First-principles data

When Mg₂HgZn₂Se₅ (space group C2) (temperature: 300, grain: 20, mass of: Hg, mass: 65.4) is calculated with Boltzmann equation in r2SCAN, with Hg's mass set to 65.4, the relative coherence contribution to the lattice thermal conductivity at 300 K (BTE, r2SCAN, one element's mass changed) is 2.67 %, the four-phonon contribution to the total scattering rate of heat-carrying phonons at 300 K with one element's mass modified (BTE, r2SCAN) is 23.0 %, the mean free path Λ_50 at which the normalized cumulative κ_lat reaches 0.5 (r²SCAN BTE, one element's mass modified, T = 300 K) is 118.9 nm, the a-axis lattice thermal conductivity κ_lat at 300 K with mass substitution on one element (r2SCAN, phonon BTE) is 4.61 W/mK, the b-direction κ_ph at 300 K from the Peierls–Boltzmann equation at the r²SCAN level, with one element assigned a different atomic mass is 4.04 W/mK and the r²SCAN Boltzmann transport lattice thermal conductivity κ_lat along c at 300 K with an artificial mass for one element is 4.32 W/mK.